Nb3Mo2 (P-3m1, #164); r²SCAN+rVV10; plasma frequency along a 7.28 eV; plasma frequency along b 7.28 eV; plasma frequency along c 4.58 eV; highest plasma frequency of any direction 7.28 eV
NaGeS2 (R-3m, #166); r²SCAN+rVV10; plasma frequency along a 4.05 eV; plasma frequency along b 4.05 eV; plasma frequency along c 1.76 eV; highest plasma frequency of any direction 4.05 eV